DFT results

ZnSe2O5 (space group Pbcn), conduction electrons by HSE06 with spin–orbit coupling => maximum power factor divided by relaxation time at 300 K 5.7 ×10¹⁰ W/(m K² s), maximum power factor divided by relaxation time at 600 K 12 ×10¹⁰ W/(m K² s), maximum power factor divided by relaxation time at 900 K 17 ×10¹⁰ W/(m K² s)
C12H11N3O5 (space group P2_1) by r2SCAN+rVV10 => shortest C–C bond length 1.37 Å